Calculated properties

1. Pb$_{2}$NbTiO$_{6}$ [P4mm]: PBE unit cell volume (Z = 1) 131.0 Å³
2. PdGe12Si16P3 [P1]: r2SCAN unit cell volume (Z = 1) 665.9 Å³, volume per atom 20.81 Å³
3. ScS2 [C2/m]: r2SCAN unit cell volume 236.2 Å³, number of atoms in the cell 12
4. Ta$_{3}$Nb$_{3}$C$_{2}$As$_{4}$ [P$\bar{3}$m1]: MACE-MPA-0 (machine-learned potential) unit cell volume 186.1 Å³, number of formula units Z 1
5. Pr$_{9}$V$_{4}$B [P6$_{3}$/mmc]: PBE unit cell volume (28 atoms) 756.3 Å³
6. SrCdSn$_{2}$O$_{6}$ [R3]: r2SCAN unit cell volume (hexagonal axes) 385.8 Å³, number of formula units Z 3, volume per atom 12.86 Å³
7. YZr4O10 [I4/m]: r2SCAN unit cell volume 341.6 Å³, number of formula units Z 2
8. RbSrBi [P4/nmm]: r²SCAN+rVV10 unit cell volume 281.5 Å³, number of atoms in the cell 6
9. NbW6 [C2/m]: PET-OMat-S (machine-learned potential) unit cell volume (Z = 2) 229.9 Å³, volume per atom 16.42 Å³
10. CuSnP$_{2}$ [I$\bar{4}$2d]: PBEsol unit cell volume (16 atoms) 331.6 Å³
11. tetragonal Al8Cu4Er [I4/mmm]: r2SCAN unit cell volume (Z = 2) 386.6 Å³
12. Rh$_{3}$Al [Pm$\bar{3}$m]: r2SCAN unit cell volume (4 atoms) 54.72 Å³
13. TaV2Si [P42/mmc]: r2SCAN unit cell volume 114.0 Å³, number of atoms in the cell 8
14. LaY$_{4}$Co$_{4}$ [P$\bar{3}$m1]: PBEsol unit cell volume (Z = 1) 208.7 Å³
15. RbKBaSrI$_{6}$ [R3]: PBEsol unit cell volume (hexagonal axes) 1488 Å³, number of atoms in the cell 30
16. Y$_{2}$Hf$_{2}$O$_{7}$ [Amm2]: r2SCAN unit cell volume 277.6 Å³, number of formula units Z 2